Computed values

PBEsol+D3(BJ) predicts that In4AlP4As (space group No. 44) has a harmonic mean of the directional hole effective masses of 0.156 m_e.

r2SCAN + SOC predicts that conduction electrons in HfSi2O6 (space group No. 15) (remark: The electrons are so heavy that they may hop rather than move in bands, which the calculation assumes) has a (PF/τ)_max (300 K) of 11 ×10¹⁰ W/(m K² s), a (PF/τ)_max (600 K) of 12 ×10¹⁰ W/(m K² s) and a (PF/τ)_max (900 K) of 11 ×10¹⁰ W/(m K² s).

r2SCAN gives B2 WMo (space group No. 221) an average Bader volume per W atom of 16.5 Å³ and an average Bader volume per Mo atom of 15.0 Å³.

r2SCAN gives CuAu6 (space group No. 123) an average Bader volume per Cu atom of 11.4 Å³ and an average Bader volume per Au atom of 19.2 Å³.

r2SCAN predicts that epsilon-Bi2O3 (space group No. 56) has a modulus of rigidity (G) of 25 GPa and an E-modulus of 59 GPa. Experiment gives Bi2O3 (β (tetragonal)) a Young's modulus of 90 GPa (490 nm film on fused quartz, (021) oriented, nanoindentation).

r2SCAN predicts that LaRhPdAu (space group Pmmm) has an electric field gradient Vzz at Pd of -11.4 ×10²¹ V/m², a ηQ(Pd) of 0.08, an absolute value of eQV_zz/h at the palladium nucleus of 182 MHz and a highest Pd NQR frequency of 54.4 MHz.

r2SCAN predicts that BaCu3O4 (space group No. 65) (temp. 600 K) has a κL along a of 3.8 W m⁻¹ K⁻¹, a b-axis lattice thermal conductivity of 3.4 W m⁻¹ K⁻¹ and a lattice thermal conductivity along the c axis of 1.3 W m⁻¹ K⁻¹.

r2SCAN gives NiAs-type TiAs (external pressure of 4 GPa) a change in cell volume of -3.004 %.